Computed values

crystal & space group & theory & result \\
\hline
C10H12MnO4P & P-1 & r²SCAN+rVV10 shifted to the HSE06 gap & onset of direct absorption at 1 per μm 4.76 eV; computed onset above band gap 0.36 eV; onset of direct absorption at 10 per μm 4.81 eV; direct absorption at 589 nm 0.00 per μm; efficiency of an ideal solar cell 0.5 μm thick by direct absorption 0.0 % \\
orthorhombic La4P3Se & Cmmm, orthorhombic & r²SCAN+rVV10 & reflectance (450 nm) 29 %; reflectance (550 nm) 30 %; reflectance (633 nm) 29 %; reflectance (650 nm) 29 % \\